1. I3 P1 Sb2 Te3 in P31m: rev-vdW-DF2 magnetic moment 0.00 μB/formula unit
2. Ca4CdCuO6 in C2/m: HSE06 (remark: another spin order may be lower) magnetic moment 1.00 μB/formula unit
3. U5Ru6Ge6 in Im-3m: PBE magnetic moment 8.3 μB/formula unit
4. Cu1 O2 Rb3 in P41212: r2SCAN+U magnetic moment 0.00 μB/formula unit